Formula & Symmetry & System & Functional & HSE06 adsorption energy of CO [eV] \\
\hline
europous fluoride & Fm$\bar{3}$m & (111) surface & the study of adsorption in HSE06 (starting from r2SCAN's structures) & -0.14 \\
4H-carborundum & P6$_{3}$mc & (11$\bar{2}$0) surface & the study of adsorption in HSE06 (starting from r2SCAN's structures) & -1.12 \\
HgZnSe2 & P-4m2 & (112) surface & the study of adsorption in HSE06 (starting from r2SCAN+rVV10's structures) & -0.18 \\